Simulation summary

Q: What does r²SCAN give for Y2GeNbN5 in Cmc21?
A: The energy separation ΔE to the next valence band is 0.08 eV.

Task: estimate the r²SCAN result for RaMn2P2 in I4/mmm.
Answer: energy above the convex hull 0.0 meV atom⁻¹, crystal binding energy relative to isolated atoms 3.94 eV atom⁻¹, mass density 5.94 g/cm3 and DFT+SOC formation energy -0.999 eV atom⁻¹

Q: What does SevenNet-l3i5 (machine-learned potential) give for Cd at the Zn position (Cd_Zn) in Sc4Co3Zn intermetallic in P4/mmm (substituted fraction x = 1/4)?
A: The ΔE_sub is 0.3 eV.

Task: estimate the Boltzmann equation in PET-MAD, on a structure that the potential relaxed and DFT didn't result for Ca3Al2Si2Te2 in R-3m (temperature: 300).
Answer: κC/(κP + κC) at room temperature (phonon BTE, ML potential) 2.75 %, four-phonon scattering fraction for heat-carrying phonons at room temperature (BTE, MLIP) 7.6 %, mean free path above which phonons carry half of the heat at room temperature (Boltzmann transport, machine-learned potential) 30.7 nm, 300 K lattice thermal conductivity (LTC) along a from the Peierls–Boltzmann equation using a machine-learned potential 4.94 W/(m·K), lattice thermal conductivity along the b axis at room temperature from the Boltzmann transport equation with a machine-learning potential 4.94 W/(m·K) and lattice thermal conductivity along [001] at room temperature obtained by solving the BTE with MLIP force constants 3.38 W/(m·K)

Task: estimate the PBEsol result for Nb4AlC2 in Cmcm.
Answer: mean atomic volume 14 Å^3/atom

Q: What does r²SCAN give for TaCo2Au intermetallic in P4/mmm?
A: The formation enthalpy is 0.0 eV atom⁻¹.

Q: What does HSE06 give for electrons in Er3AlC in Pm-3m?
A: The thermopower at room temperature for a doping level of 1e+18 cm⁻³ is -29 uV/K, the thermopower at room temperature for a doping level of 1e+19 cm⁻³ is -30 uV/K, the thermopower at room temperature for a doping level of 1e+20 cm⁻³ is -36 uV/K and the thermopower at room temperature for a doping level of 1e+21 cm⁻³ is -23 uV/K.

Q: What does r²SCAN give for La6ScZn2 intermetallic in C2/m?
A: The C11 is 56.3 GPa, the C12 is 22.5 GPa, the C13 is 23.4 GPa, the C22 is 57.5 GPa, the C23 is 21.5 GPa and the C33 is 54.8 GPa.

Q: What does r²SCAN give for titanium palladium carbide (Ti3PdC2) in P6_3/mmc?
A: The interband imaginary permittivity ε″ at 0.5 eV is 50, the interband imaginary permittivity ε″ at 0.75 eV is 40, the interband imaginary permittivity ε″ at 1 eV is 25, the interband imaginary permittivity ε″ at 1.25 eV is 21, the interband imaginary permittivity ε″ at 1.5 eV is 25 and the interband imaginary permittivity ε″ at 2 eV is 22.

Q: What does r2SCAN+rVV10 give for Mg(NH3)2I2 in C2/m?
A: The modulus of the nitrogen nuclear quadrupole coupling e²Qq/h is 3.01 MHz, the highest pure quadrupole resonance frequency of nitrogen is 2.28 MHz, the I-site Vzz is -12.6 ×10²¹ V/m², the asymmetry parameter of the electric field gradient at I is 0.20, the modulus of the iodine nuclear quadrupole coupling e²Qq/h is 210 MHz and the highest pure quadrupole resonance frequency of iodine is 62.5 MHz.

Task: estimate the PET-OMat-S (machine-learned potential) result for cobalt germanide (CoGe2) in Pnnm.
Answer: total-energy difference E − E_I4/mcm 62.05 meV atom⁻¹

Task: estimate the SevenNet-l3i5 (machine-learned potential) result for sodium gallium chloride (Na4GaCl5) in C2/m ((001) in-plane biaxial strain of +2%).
Answer: mean atomic volume 25 Å^3/atom

Task: estimate the PBEsol result for Cu2ZnGeTe3S in Cm (+2.4% strain applied along the [010] axis).
Answer: minimum optical phonon frequency ω_min at the Γ point (imaginary modes negative) 55.65 1/cm

Task: estimate the r²SCAN result for the Hg 4f core level of HgSn2Bi2 in I4/mmm (reference: mercury, in space group 166).
Answer: BE relative to EF 99.84 eV, BE shift -0.06 eV, initial-state core-level shift -0.66 eV and final-state screening contribution to the chemical shift 0.61 eV

Task: estimate the r²SCAN result for thallium bismuth tin oxide (TlBiSnO6) in P312.
Answer: mass density 8.59 g/cm3, decomposition energy (negative if stable) 95 meV atom⁻¹ and crystal binding energy relative to isolated atoms 3.87 eV atom⁻¹

Task: estimate the r2SCAN shifted to the HSE06 gap result for titanium iron silicide (TiFe3Si2) in P-3m1.
Answer: n∞ 4.60, optical dielectric constant 21.1, real refractive index (589 nm) 5.46, double refraction at long wavelengths 0.031, double refraction for 589 nm light 0.542 and absorption threshold for vertical transitions at α = 1 μm⁻¹ 1.28 eV